Computed values

CrO₈S₂Tl (P-3, trigonal) was studied in HSE06 hybrid DFT, where its computed E_g (direct) equals 4.88 eV and its computed SOC-corrected band gap equals 4.83 eV.
AcNa₂O₆Pu (P2₁/c, monoclinic) was studied in HSE06 hybrid DFT, where its computed E_g (direct) equals 3.31 eV.
Within r2SCAN meta-GGA, In₂O₆PbZn (R3, rhombohedral) is found to have a computed E_g (direct) of 0.91 eV and a computed SOC-corrected band gap of 0.91 eV.
C₂H₆KO₆P (P2₁/c, monoclinic) was studied in HSE06 hybrid DFT, where its computed E_g (direct) equals 7.05 eV and its computed SOC-corrected band gap equals 7.00 eV.
Within HSE06 hybrid DFT, F₆NaRb₂Tl (Fm-3m, cubic) is found to have a computed E_g (direct) of 5.69 eV, a computed SOC-corrected band gap of 5.67 eV and a computed minimum direct band gap with spin-orbit coupling of 5.67 eV.
Within HSE06 hybrid DFT, In₄RaTe₇ (Pc, monoclinic) is found to have a computed E_g (direct) of 1.79 eV.
Within HSE06 hybrid DFT, C₁₀H₇O₅W (P-1, triclinic) is found to have a computed E_g (direct) of 2.83 eV, a computed SOC-corrected band gap of 2.78 eV and a computed minimum direct band gap with spin-orbit coupling of 2.79 eV.
Measurements on I2Sr (Pbca) find a density of 4.55 g/cm³. I₂Sr (P4₂/mnm, tetragonal) was studied in HSE06 hybrid DFT, where its computed E_g (direct) equals 4.83 eV, its D_calc equals 3.82 g/cm³ and its energy relative to the most stable decomposition products equals 23 meV per atom.
CrN₂Sr (Cmce, orthorhombic) was studied in HSE06 hybrid DFT, where its computed E_g (direct) equals 1.31 eV.
Experiment gives RuS2 (Pa-3) a smallest direct gap of 1.85 eV. pyrite-type RuS₂ (Pa-3, cubic) was studied in r2SCAN+rVV10, where its computed E_g (direct) equals 1.13 eV.
Cs₂S₂SeV (C2/m, monoclinic) was studied in r2SCAN+rVV10, where its computed E_g (direct) equals 1.00 eV.
Cs₄Fe₃MnO₈ (P4₂/m, tetragonal) was studied in HSE06 hybrid DFT, where its computed E_g (direct) equals 2.74 eV, its D_calc equals 4.91 g/cm³ and its energy relative to the most stable decomposition products equals 100 meV per atom.
Within HSE06 hybrid DFT, CaGeO3 perovskite (Pnma) is found to have a computed E_g (direct) of 3.93 eV and a computed SOC-corrected band gap of 3.85 eV.
LiGa(BO₃)(OH)·H₂O (Cc, monoclinic) was studied in HSE06 hybrid DFT, where its computed E_g (direct) equals 6.68 eV and its computed SOC-corrected band gap equals 6.44 eV.
Within HSE06 hybrid DFT, AsKMg (P4/nmm, tetragonal) is found to have a computed E_g (direct) of 2.06 eV and a computed SOC-corrected band gap of 1.94 eV.
ClO₈Pb₂Se₂V (P2₁, monoclinic) (on the r2SCAN structure) was studied in mTASK, where its computed E_g (direct) equals 2.05 eV.
Within HSE06 hybrid DFT, KGdO2 (P63/mmc) is found to have a computed E_g (direct) of 5.41 eV.
Experiment gives FRb (Fm-3m) a band gap of 10.3 eV (rock salt, mostly low-temperature values). Within r2SCAN meta-GGA, B1 FRb is found to have a computed E_g (direct) of 6.48 eV.
C₁₆H₁₂BClN₂ (P2₁, monoclinic) was studied in HSE06 hybrid DFT, where its computed E_g (direct) equals 2.69 eV and its computed SOC-corrected band gap equals 2.69 eV.
Within HSE06 hybrid DFT, PbNp2O8 (C2/m) is found to have a computed E_g (direct) of 2.20 eV, a computed SOC-corrected band gap of 1.80 eV and a computed minimum direct band gap with spin-orbit coupling of 1.85 eV.
Cd₃Mn₂Te₅ (I-4m2, tetragonal) was studied in HSE06 hybrid DFT, where its computed E_g (direct) equals 2.27 eV and its computed SOC-corrected band gap equals 2.07 eV.
Ba₂CdHfO₅ (Pmm2, orthorhombic) was studied in HSE06 hybrid DFT, where its computed E_g (direct) equals 3.48 eV.
Within r2SCAN+rVV10, C₁₄H₁₅F₆IrO (P-1, triclinic) is found to have a computed E_g (direct) of 2.58 eV and a computed SOC-corrected band gap of 2.56 eV.
Ag(NH₃)CN (Pbcm, orthorhombic) was studied in r2SCAN+rVV10, where its computed E_g (direct) equals 2.57 eV.
Within HSE06 hybrid DFT, Ca₄O₉Ta₂ (P2₁/c, monoclinic) is found to have a computed E_g (direct) of 5.62 eV.
Ba₂IrO₆Sr (C2/m, monoclinic) was studied in GW (G₀W₀@r2SCAN), where its computed E_g (direct) equals 1.82 eV, its quasiparticle renormalization factor Z at the VBM equals 0.70 and its QP renormalization factor Z_CBM equals 0.72.
Within r2SCAN+rVV10, C₁₃H₉CoNO₅ (C2/c, monoclinic) is found to have a computed E_g (direct) of 1.24 eV.
Within HSE06 hybrid DFT, CdS₃Sn₂ (Imm2, orthorhombic) is found to have a computed E_g (direct) of 1.38 eV, a computed SOC-corrected band gap of 0.85 eV and a computed minimum direct band gap with spin-orbit coupling of 1.34 eV.
Within HSE06 hybrid DFT, GeI₂Tm₂ (R-3m, rhombohedral) (remark: 4f levels left out) is found to have a computed E_g (direct) of 1.05 eV, a computed SOC-corrected band gap of 0.42 eV and a computed minimum direct band gap with spin-orbit coupling of 1.03 eV.
Within HSE06 hybrid DFT, Mg₂P₄SiSn (I-4, tetragonal) is found to have a computed E_g (direct) of 2.34 eV.
Ba2CuRhO6 (C2/m) was studied in HSE06 hybrid DFT, where its computed E_g (direct) equals 0.25 eV.
Within r2SCAN meta-GGA, B₄Cd₃O₁₂Zn₃ (R3, rhombohedral) is found to have a computed E_g (direct) of 2.62 eV.